DFT results

Within DFT-HSE06, ZrP (P63/mmc) (on the lattice of NpP) is found to have a theoretical VBM–CBM gap of 0.00 eV.
rhombohedral La4S8ScY3 (R-3m, no. 166) was studied in DFT-HSE06, where its theoretical VBM–CBM gap equals 0.00 eV.
tetragonal AuIn12PtSr2 (I4/mmm, no. 139) was studied in r2SCAN+SOC, where its theoretical VBM–CBM gap equals 0.00 eV.
monoclinic MnMo2O8Rb (C2/m, no. 12) was studied in DFT-HSE06, where its theoretical VBM–CBM gap equals 3.36 eV.
Within DFT-HSE06, orthorhombic K2S2TeTi (Cmcm, no. 63) is found to have a theoretical VBM–CBM gap of 1.41 eV.
orthorhombic HfRu2Si (Cmcm, no. 63) was studied in DFT-r2SCAN, where its theoretical VBM–CBM gap equals 0.00 eV.
Within r2SCAN+U, tetragonal CaCuF4 (I41/a, no. 88) is found to have a theoretical VBM–CBM gap of 3.50 eV.
Within DFT-r2SCAN, the (001) face of triclinic CCaO3 (P-1, no. 2) (18.7 Å thick film) is found to have a theoretical VBM–CBM gap of 5.26 eV.
Within DFT-r2SCAN, tetragonal LaPdRuSi2 (I-4m2, no. 119) is found to have a theoretical VBM–CBM gap of 0.00 eV.
Within DFT-HSE06, orthorhombic CsInP2Rb2 (Ibam, no. 72) is found to have a theoretical VBM–CBM gap of 1.30 eV.
Within r2SCAN+U, V2SiO4 (Pnma) is found to have a theoretical VBM–CBM gap of 2.14 eV.
rhombohedral ordered Sn0.5Ge2.5C (R3m, no. 160) (biaxially strained by +0.75% in the (0001) plane) was studied in TPSS, where its theoretical VBM–CBM gap equals 0.00 eV.